{"formula": "γ′-Cu₃Al(001)/tetragonal Cu₂HgGeS₄(110) interface", "xc": "r2SCAN+rVV10", "remark": "this method failed a lab check: work of separation", "work per unit area to separate the interface into two free surfaces [J m⁻²]": 1.42}